Crystal & Space group & System & Method & Remark & Result \\
\hline
orthorhombic Sr$_{4}$FePtO$_{8}$ & Cmmm & - & r2SCAN+U & - & distance between the nearest iron and oxygen atoms 1.95 angstrom; distance between the nearest platinum and oxygen atoms 1.97 angstrom; distance between the nearest strontium and oxygen atoms 2.42 angstrom \\
monoclinic Sc$_{4}$ZrRh & C2/m & - & DFT-r2SCAN & - & magnetization 0.017 T; spin polarisation at the Fermi level 11 % \\
rhombohedral Hg$_{5}$Se$_{4}$S & R3m & - & r2SCAN+rVV10 & - & elastic tensor component C$_{11}$ 76.4 GPa; elastic tensor component C$_{12}$ 45.7 GPa; elastic tensor component C$_{13}$ 41.5 GPa; elastic tensor component C$_{33}$ 81.9 GPa; elastic tensor component C$_{44}$ 10.6 GPa; elastic tensor component C$_{14}$ -6.3 GPa \\
hexagonal Ir$_{6}$Sn$_{5}$B$_{2}$ & P-62m & neutral missing B atom, site 1b at 0 0 0.5, B-rich & DFT-r2SCAN & - & energy of formation with atoms fixed at their unrelaxed positions 0.54 eV; net magnetic moment change Δμ 0.0 Bohr magnetons \\
orthorhombic Y$_{3}$BBi & Cmmm & - & r2SCAN+rVV10 & - & Y 4d PDOS at E$_{F}$ (states/eV/Y atom) 0.57; B 2p PDOS at E$_{F}$ (states/eV/B atom) 0.15; Bi 6s PDOS at E$_{F}$ (states/eV/Bi atom) 0.012; Bi 6p PDOS at E$_{F}$ (states/eV/Bi atom) 0.060 \\
orthorhombic Ba$_{3}$Ag$_{3}$In$_{2}$ & Cmcm & - & DFT-r2SCAN & - & density of states at the Fermi energy 0.71 per eV per atom \\
cubic AlPuO$_{3}$ & Pm-3m & - & DFT-r2SCAN & - & ΔH$_{f}$ -3.41 eV/atom \\
monoclinic HfVO$_{4}$ & C2/m & (110) facet, top layer O, then O and V, from the bulk band edges & r2SCAN+U & - & surface electron affinity χ 4.35 eV \\
rhombohedral CaCu$_{4}$Sb$_{2}$ & R-3m & - & DFT-r2SCAN & - & density 6.958 g/cm3; average distance from each atom to its closest neighbor 2.668 angstrom; unit-cell parameter a 4.309 angstrom; c 23.95 angstrom; average nearest-neighbor distance at the 4-coordinate Sb site 2.605 angstrom \\
A15 Mo$_{3}$Ge & - & - & DFT-r2SCAN & In frozen waves, with the same functional and other k-points, the mode nearest to the one at 242 cm⁻¹ lies at 252, so that frequency is doubtful & pressure dependence ∂ν$_{i}$/∂P of the highest-frequency vibration 2.9 cm-1/GPa; −∂ln ν/∂ln V for the topmost phonon mode 2.83; lowest Grüneisen parameter among modes from 50 cm-1 upward 1.44; bulk modulus (K) 252 GPa \\
Y2PdPb & P21/m & - & DFT-PBEsol & - & average DOS within approximately ±0.2 eV of the Fermi level 0.400 states/eV per atom \\
triclinic NdMoO$_{4}$Br & P-1 & H in an interstitial position & r2SCAN with HSE06 band edges & - & zero-phonon line for hole capture in charge state 0 2.02 eV; E$_{rel}$ (h⁺ capture at q = 0) 1.19 eV; mean phonon energy E$_{ph}$ for capture of a hole by the 0 charge state 77 meV; ΔE$_{b}$ (classical, nonradiative hole capture, q = 0) 0.15 eV; emission peak energy for radiative hole capture in charge state 0 0.83 eV; PL band width W(300 K) for hole capture by the 0 state 0.75 eV \\